## AgPd (P4/nmm, #129), 2 + 2 superlattice
r2SCAN+rVV10 results
atomic volume: 15.7 Å³ per atom

## CdZnSeTe (P3m1), -1.5% biaxial strain in the (0001) plane
HSE06 results
atomic volume: 28.4 Å³ per atom

## ZrNbAl4 (F-43m, #216)
PBEsol results
atomic volume: 16.4 Å³ per atom

## Zr2TiNi2Pd2As4 (Pm, #6)
r²SCAN results
atomic volume: 16.5 Å³ per atom

## NaMoN2 (Pbca)
r²SCAN results
atomic volume: 14.9 Å³ per atom

## C4H10N4Se2 (P-1, #2), at 4 GPa
PET-MAD-S 1.6+D3(BJ) (machine-learned potential) results
atomic volume: 8.6 Å³ per atom

## CdCoF5 (Immm, #71), no spin
HSE06 results
atomic volume: 13.5 Å³ per atom

## AgAlCr4Se8 (F-43m)
r²SCAN results
atomic volume: 21.5 Å³ per atom

## Cr2Fe21B6 (Fm-3m, #225)
r²SCAN results
atomic volume: 10.5 Å³ per atom

## Sr3NiIr2O9 (P-3m1, #164)
r2SCAN+U results
atomic volume: 12.3 Å³ per atom

## Rb2TlScBr6 (R-3, #148)
r2SCAN+rVV10 results
atomic volume: 35.7 Å³ per atom

## Ag4ZnCdAl2Te8 (C2, #5)
MACE-MPA-0 (machine-learned potential) results
atomic volume: 32.6 Å³ per atom